Formula & Symmetry & System & Theory & Result \\
\hline
C10H8BrN & P21/c & - & r²SCAN+rVV10 shifted to the HSE06 gap & photon energy at which the direct absorption coefficient reaches 1 μm⁻¹ 3.03 eV; calculated optical absorption onset relative to Eg 0.00 eV; photon energy at which the direct absorption coefficient reaches 10 μm⁻¹ 3.32 eV; α at 589 nm (direct transitions only) 0.00 per μm; ideal solar conversion efficiency of a 0.5 micron thick PV cell without phonon-assisted absorption 4.2 % \\
La6CBi3 & P2_1/c & - & r²SCAN+rVV10 & occupied Bi 6s band centre relative to EF -10.83 eV; number of electrons in occupied 6p states per Bi atom 3.6; occupied Bi 6p band centre relative to EF -2.40 eV \\
Cs2BeHfS4 & Fddd & - & r²SCAN+rVV10 & me* 0.90 m_e \\
Y4Ga6Al7 & Im-3m & - & r2SCAN meta-GGA & average volume per atom 19.0 Å³/atom \\
Fr2NaEuI6 & Fm-3m & - & r²SCAN+rVV10 & mean net atomic charge of Fr from Bader analysis 0.86 e; mean net atomic charge of Na from Bader analysis 0.86 e; mean net atomic charge of Eu from Bader analysis 1.70 e; mean net atomic charge of I from Bader analysis -0.71 e \\
LaCuSn & P6_3/mmc & (10-10) surface, outermost layer a half-occupied layer of La, subsurface CuSn & r2SCAN meta-GGA & isotropic part of the surface stress tensor (positive for tension) 0.0 N/m \\
Pt3Sn2Ge2 & C2/m & - & r2SCAN meta-GGA & width of the photon-energy range with hyperbolic dispersion 0.00 eV; ⟨ε2^inter⟩ (800–2500 nm) 44 \\
BaOsIrB2 & Cccm & - & r2SCAN meta-GGA & bulk elastic modulus 102 GPa \\
Be2Ge2As3P & C2 & - & AFQMC on cohesion (against r²SCAN) & change in cohesive energy on going from DFT to auxiliary-field QMC 0.02 eV/atom \\
B2 MgAg & Pm-3m & spin-orbit: if heavy & r2SCAN meta-GGA & r2SCAN resistivity of a square wire of width 8 nm at room temperature, including any spin-orbit correction 12.9 micro-ohm cm \\
YCo2Ge2 & I4/mmm & (101) surface, outermost layer a half-occupied layer of Y, subsurface Co & r2SCAN meta-GGA & surface relaxation Δz of the outer Y atoms (relative to the slab center, outward positive) -0.33 Å \\
TlSe-type thallium indium disulfide & I4/mcm & - & r2SCAN meta-GGA & bulk elastic modulus 28 GPa \\
CuPdOSe & P4/nmm & - & r2SCAN meta-GGA & magnetization M 0.00 Bohr magnetons per atom \\
LaGaO2 & R-3m & - & r2SCAN meta-GGA & ρ 5.58 g/cc; decomposition energy ΔEd (compound minus competing phases) 89 meV/atom; Fermi-level density of states 0.10 per eV per atom \\
Li3Ag2AuF6 & C2/m & - & r2SCAN meta-GGA & ρ 6.364 g/cc; ⟨dNN⟩ 1.996 Å; cell length a 5.136 Å; unit cell dimension b 8.909 Å; unit cell dimension c 6.464 Å; β (conventional cell) 105.0 deg \\
potassium phosphide (K3P) & P6_3/mmc & - & r2SCAN meta-GGA & average volume per atom 35.0 Å³/atom \\
CaLaAsTe & R3m & - & r²SCAN+rVV10 shifted to the HSE06 gap & zero-frequency electronic refractive index 2.91; clamped-ion dielectric permittivity ε(∞) 8.45; index of refraction at 589 nm 3.79; Δn(λ → ∞) 0.074; double refraction for 589 nm light 0.016; photon energy at which the direct absorption coefficient reaches 1 μm⁻¹ 1.94 eV \\
CsNaN4 & I4_1/amd & - & r2SCAN meta-GGA & magnetization 0.17 T; spin polarization at EF 55 % \\
Mg4NiCu & P4/mcc & - & r2SCAN meta-GGA & Cu–Cu nearest-neighbor distance 2.62 Å; dNN(Mg–Ni) 2.62 Å; Ni–Ni nearest-neighbor distance 2.62 Å \\
Sr4Fe3MoO12 & Im-3m & - & r²SCAN+U & hydrostatic pressure coefficient of the energy gap -13.7 meV/GPa; calculated hydrostatic deformation potential of the gap (dE_g/dlnV) 2.24 eV; log-log slope of magnetic moment versus volume 0.09; incompressibility K 164 GPa \\
Ag4CrIr3(SO4)8 & P-1 & - & r²SCANh & ρ 5.05 g/cc; decomposition energy ΔEd (compound minus competing phases) 0 meV/atom \\
Sc3Mg3Pt2 & P-62m & - & r2SCAN meta-GGA & bare plasma frequency ωpl 3.63 eV; square root of the mean-square Fermi velocity 3.99 ×10⁵ m/s; product of electrical resistivity ρ and carrier mean free path λ 16.0 ×10⁻¹⁶ Ω m²; ωp,min 3.26 eV; largest intraband plasma frequency 3.81 eV; ρ × λ (best axis) 14.9 ×10⁻¹⁶ Ω m² \\
Na3AgBr3I & Pm-3m & - & PBE0 & isotropic Poisson ratio (VRH) 0.292; longitudinal sound velocity vl (polycrystalline) 3.036 km s⁻¹; aggregate shear-wave velocity VS 1.644 km s⁻¹; θD^el 180.1 K \\
L12 Ni3Pt & Pm-3m & - & r2SCAN meta-GGA & Vzz(Ni) 0.81 ×10²¹ V/m²; asymmetry parameter η of the Ni EFG tensor 0.00; magnitude of the Ni quadrupole coupling constant 3.18 MHz; highest nuclear quadrupole resonance frequency of nickel 1.59 MHz; Vzz(Pt) 0.00 ×10²¹ V/m² \\